| crystal | symmetry | case | theory | remark | result |
|---|---|---|---|---|---|
| CsNbB2O6 | Pmn21 | interstitial H | r2SCAN with HSE06 band edges | - | ZPL position for hole capture by a center of charge 0 3.66 eV; dFC (hole capture, initial charge state 0) 0.82 eV; average phonon energy for hole capture in charge state 0 111 meV; classical hole capture barrier (q = 0) 2.47 eV; photoluminescence peak energy for radiative recombination of a valence-band hole with the defect in charge state 0 2.84 eV; emission bandwidth at 300 K for hole capture by a center of charge 0 0.72 eV |
| AlGe2Bi | I-42d | - | r2SCAN+rVV10 | - | crystallographic density Dx 5.74 g/cm3; energy above the convex hull of competing phases 131 meV/atom; E_coh per atom 3.47 eV/atom; density of states at the Fermi level 0.03 per eV per atom |
| TaCo intermetallic | Pmma | at the lattice parameters of TaIr | r2SCAN | - | mean nearest-neighbour distance 2.634 angstrom; mean distance d_avg of the 12 nearest atoms from the Co site 2.810 angstrom |
| Y5Ti3N8 (yttrium titanium nitride) | R-3m | - | r2SCAN | - | rigidity modulus 145 GPa; Young's modulus 352 GPa |
| Cu2PdSiTe4 | I-42m | - | r2SCAN+rVV10 | - | heat of formation -0.10 eV/atom |
| FeBi2F8 (iron bismuth fluoride) | C2/m | (010) facet, film 7.3 angstroms in thickness | r2SCAN | - | total magnetic moment per atom 0.36 μ_B/atom |
| Pd5Cu4Ag intermetallic | P4/mmm | - | r2SCAN | - | ε2 at 3 eV excluding the intraband (Drude) term 10; ε2 at 5 eV excluding the intraband (Drude) term 5.4 |
| cubic CdTe(110) with a tetragonal CdZnTe2(100) [zincblende (110)] overlayer | - | - | HSE06 | not checked against measurements | valence band offset of CdZnTe2 with respect to CdTe 0.07 eV; conduction band offset of CdZnTe2 with respect to CdTe 0.31 eV |